At the r2SCAN+rVV10 level, Cmcm HfTe5(010) on I4/mcm Ta2Si(211) shows a work of separation (WoS) of 1.33 J/m^2, a shortest film–substrate distance of 2.68 Å and a work function difference (HfTe₅ minus Ta₂Si) of 0.04 eV.
At the r2SCAN+rVV10 level, Y₂O₃(110) (Ia3̄) with a CuI(110) (F4̄3m) overlayer shows a work of separation (WoS) of 0.545 J/m^2, a shortest film–substrate distance of 1.84 Å and an interface dipole of 1.21 eV.